At the HSE03 level, Ag_Sc^0 in tetragonal AgAl2Sc2 (P4/mbm, no. 127) (30-atom cell) shows a D(E) averaged from about 0.4 eV below to about 0.4 eV above EF of 0.553 states/eV per atom.
At the r2SCAN shifted to the HSE06 gap level, delta-S3Tm2 (P21/m, no. 11) (remark: 4f levels left out) shows a calculated absorption threshold measured from the band-gap energy of 0.79 eV, a photon energy at which the direct absorption coefficient reaches 10 μm⁻¹ of 3.66 eV, a direct optical absorption coefficient α at λ = 589 nm of 0.00 per μm and an ideal solar conversion efficiency of a 0.5 micron thick PV cell without phonon-assisted absorption of 4.1 %.
According to r²SCAN, hexagonal S8SiTa4 (P63/mmc, no. 194) has a mean atomic volume of 18.1 Å³/atom.
At the r2SCAN+rVV10 level, rhombohedral Al2BaO7Sb2 (R32, no. 155) shows a modulus of rigidity of 25 GPa and an elastic modulus of 66 GPa.
At the r²SCAN level, a (100)-oriented surface of cubic MoN8Ti7 (Fm-3m, no. 225) (remark: on the Ti3MoN4 side of (100), O next to Mo, H to N) shows an EFS(H2O dissociation, adjacent fragments, r²SCAN) of -0.62 eV.
According to HSE06 with r2SCAN's spin-orbit shift, WSSe on WTeSe has a calculated energy gap of WTeSe of 1.49 eV and a calculated energy gap of WSSe of 1.90 eV.
At the r2SCAN+U level, orthorhombic Na2NiO2 (Cmc21, no. 36) shows a second-order elastic constant C11 of 282 GPa, a second-order elastic constant C12 of 37.7 GPa, a second-order elastic constant C13 of 23.4 GPa, a second-order elastic constant C22 of 103 GPa, a second-order elastic constant C23 of 72.6 GPa and a second-order elastic constant C33 of 119 GPa.
At the r2SCAN+rVV10 level, tetragonal Ag3Cl10K4 (I4/mmm, no. 139) shows a plasma energy of 2.51 eV, an rms electron group velocity at EF of 5.09 ×10⁵ m/s, a figure of merit ρ0λ of 44.3 ×10⁻¹⁶ Ω m², a lowest Drude plasma frequency of 0.29 eV, a maximum plasma frequency of 3.07 eV and a resistivity scaling figure of merit ρλ for the best axis of 29.8 ×10⁻¹⁶ Ω m².
At the r²SCAN level, tetragonal AgCoZr4 (P4/mcc, no. 124) shows a plasma energy of 2.03 eV, an rms electron group velocity at EF of 1.87 ×10⁵ m/s, a figure of merit ρ0λ of 24.5 ×10⁻¹⁶ Ω m², a lowest Drude plasma frequency of 2.00 eV, a maximum plasma frequency of 2.08 eV and a resistivity scaling figure of merit ρλ for the best axis of 23.6 ×10⁻¹⁶ Ω m².
According to r²SCAN, a (001)-oriented surface of orthorhombic CaGaIr2La (Imm2, no. 44) (Ca termination above Ir2Ga and, on the other side, La termination above Ir2Ga) has a mean E_surf of 0.88 J/m^2 and a mean direction-averaged surface stress (tensile positive) of 1.9 N/m.
At the r2SCAN+rVV10 level, monolayer ZrS3 on Y(0001) (remark: the sheet didn't stay whole) shows a work of separation without relaxation of 6.145 J/m^2, a vertical separation dz at the interface of 1.691 angstrom, a WF of the contact of 3.330 eV and a vacuum level shift on adding the 2D layer of 1.354 eV.
According to r²SCAN, tetragonal Ca2Cu2MnPd5 (P4/mbm, no. 127) has a principal component of the electric field gradient at the calcium site of -1.20 ×10²¹ V/m², an EFG asymmetry parameter η at the Ca site of 0.01, a Ca NQCC (absolute value) of 1.19 MHz, a highest NQR transition frequency for Ca of 0.254 MHz, a principal component of the electric field gradient at the manganese site of -4.69 ×10²¹ V/m² and an EFG asymmetry parameter η at the Mn site of 0.00.
At the HSE06 with spin–orbit coupling level, monoclinic As3Ba2Cd2 (C2/m, no. 12) shows an undoped Seebeck coefficient along the best-conducting direction at 600 K of 61 μV/K, an undoped Seebeck coefficient along the best-conducting direction at 900 K of 47 μV/K, an intrinsic S at T = 600 K along the principal axis with the second-largest σ of -234 μV/K, an intrinsic S at T = 900 K along the principal axis with the second-largest σ of -148 μV/K, a S (undoped, third-best conducting axis, 600 K) of -274 μV/K and a S (undoped, third-best conducting axis, 900 K) of -201 μV/K.
At the r2SCAN+rVV10 level, Au(111) on YVO4(100) (zircon structure) (remark: this method failed a lab check: a work of adhesion's change between two substrates) shows a work of separation W_sep of 0.57 J/m^2, a metal–substrate work of adhesion Wa (not exceeding 2σ_metal) of 0.57 J/m^2 and a Young–Dupré contact angle of 122 degrees.
According to r2SCAN+rVV10, β-GaSe has a density ρ of 5.02 g/cm³, a decomposition energy ΔEd (compound minus competing phases) of -90 meV atom⁻¹ and a cohesive energy of the solid of 3.54 eV per atom. When it is measured, the density is 5.03 g/cm³ (hexagonal).
At the r2SCAN+rVV10 level, orthorhombic KP2S6Sc (Fdd2, no. 43) shows an energy above the convex hull of 0.0 meV atom⁻¹, a cohesive energy of the solid of 4.11 eV per atom and a density ρ of 2.06 g/cm³.
According to r²SCAN, tetragonal HfPt9Zr2 (P4/mmm, no. 123) has an occupation n_5d per Hf atom of 2.9, a band center ε_5d − EF of occupied Hf states of -4.82 eV, an occupation n_4d per Zr atom of 2.9, a band center ε_4d − EF of occupied Zr states of -4.69 eV, an occupation n_5d per Pt atom of 8.9 and a band center ε_5d − EF of occupied Pt states of -4.50 eV.
At the r2SCAN+rVV10 level, triclinic C16H16CuO4 (P-1, no. 2) shows a hole eff. mass (3° from a) of 4.2 m0 and a hole effective mass along a direction 11° from [01−1] of 19 m0.
According to r2SCAN+rVV10, triclinic F8InZn2 (P-1, no. 2) has a second-order elastic constant C24 of -4.5 GPa, a second-order elastic constant C25 of 1.2 GPa, a second-order elastic constant C26 of 0.0 GPa, a second-order elastic constant C34 of 24.3 GPa, a second-order elastic constant C35 of 3.8 GPa and a second-order elastic constant C36 of 6.1 GPa.
At the r²SCAN level, orthorhombic Cu6Sn6Sr (Immm, no. 71) shows a ρλ along the worst axis of 23.8 ×10⁻¹⁶ Ω m².
At the DSH level, tetragonal AlKS2 (I-42d, no. 122) (on the lattice of KAlSe2) shows a calculated band gap Eg of 5.23 eV.
At the r2SCAN+rVV10 with HSE06 band edges level, Nb_W in orthorhombic MoS4W (Amm2, no. 38) shows a (0/-) acceptor level above the valence band of 0.10 eV and a (0/-) acceptor level below the conduction band of 1.43 eV.
According to rev-vdW-DF2, trigonal NbSSe (P-3m1, no. 164) (4 + 4 superlattice) has a mean atomic volume of 20.3 Å³/atom.
According to r²SCAN, orthorhombic Ag3BaGa (Fmm2, no. 42) (remark: metallic, and in good metals electrons carry most of the heat) has a Pugh's ductility index (B/G) of 5.25, a longitudinal sound velocity of 3.08 km/s, a transverse acoustic velocity of 1.20 km/s, an average acoustic velocity of 1.36 km/s, a Debye temperature TD of 140 K and a minimal lattice thermal conductivity (k_min) of 0.37 W/mK.